Computed values

PET-OMat-S (machine-learned potential) gives trigonal NbTi₃Sb₂P₂ in P3m1 a unit cell volume (8 atoms) of 147.0 Å³.
r2SCAN predicts that InAs in Cmcm has a unit cell volume (24 atoms) of 569.7 Å³ and a volume per atom of 23.74 Å³.
PET-OMat-S (machine-learned potential) gives Al4B2N4AsP in Cm a unit cell volume (Z = 2) of 278.0 Å³ and a volume per atom of 11.58 Å³.
PET-OMat-S (machine-learned potential) predicts that Mg3PbSe2Te2 in Fmm2 has a unit cell volume of 1068 Å³ and a number of formula units Z of 4.
PET-MAD-S 1.6 (machine-learned potential) predicts that monoclinic Sb₄SeTe₅ in C2/m has a unit cell volume of 663.8 Å³ and a number of formula units Z of 2.
r²SCAN+D3(BJ) gives LaYSe3 in Fdd2 a unit cell volume of 2521 Å³, a number of formula units Z of 16 and a volume per atom of 31.51 Å³.
rSCAN predicts that Mg3NP in Pm-3m has a unit cell volume (Z = 1) of 71.44 Å³.
HSE06 predicts that orthorhombic silver magnesium gallium sulfide AgMg₂GaS₄ in Pmn2₁ has a unit cell volume (Z = 2) of 357.1 Å³.